* InGaSe2 (P3m1), sheet, 2 layers: r2SCAN+D3(BJ) cleavage energy 0.3 J/m2
* TiSnSe4 (P2/c, monoclinic), atomically thin sheet, 2 ML: rVV10 cleavage energy 0.4 J/m2